{"compound": "orthorhombic TaIrCu", "space_group": "Imm2", "method": "r2SCAN", "lightness in the CIE L*a*b* color space": 75, "CIELAB a*": 1, "colour coordinate b*": -3, "chroma (C*ab)": 3}
{"compound": "orthorhombic PdAsS", "space_group": "Pmn2_1", "method": "r2SCAN", "reflectance dip wavelength [nm]": 630, "reflectance R(λ_dip) [%]": 40}
{"compound": "monoclinic C14H17NO5", "space_group": "P2_1", "method": "r2SCAN+rVV10", "E_hull [meV atom⁻¹]": 269, "E_coh [eV atom⁻¹]": 4.74, "mass per unit volume [g/cm3]": 1.41}
{"compound": "FeNi4Rh", "space_group": "P6/mmm", "method": "r2SCAN", "Fe magnetic moment [Bohr magnetons]": 3.26, "Ni magnetic moment [Bohr magnetons]": 0.87, "Rh magnetic moment [Bohr magnetons]": 0.70}